When CuNi2FeN (P4/mmm) is calculated with r²SCAN, the energy above the ground-state hull is 55 meV per atom, the cohesive energy per atom is 4.57 eV per atom, the density of states at the Fermi energy is 0.53 per eV per atom, the band value of the electronic specific heat coefficient is 6.20 mJ/(mol K²) and the mass density is 7.97 g/cm3. We ran PBEsol+DMFT on MoVSi3Ge (Cm) and found that its electronic heat capacity coefficient is 6.006 mJ/(mol K²). We ran r²SCAN+rVV10 on Ce2Sm2C2Br2Cl3 (C2/m) and found that its energy above the ground-state hull is 5 meV per atom, its density of states at the Fermi energy is 0.19 per eV per atom, its band value of the electronic specific heat coefficient is 5.1 mJ/(mol K²), its mass density is 5.24 g/cm3 and its net magnetic moment excluding Sm 4f moments is 2.1 μB per formula unit. We ran r²SCAN on Rh2Y3 (P4/mbm) and found that its energy above the ground-state hull is 50 meV per atom, its cohesive energy per atom is 5.36 eV per atom, its density of states at the Fermi energy is 0.58 per eV per atom, its band value of the electronic specific heat coefficient is 6.90 mJ/(mol K²) and its mass density is 6.88 g/cm3.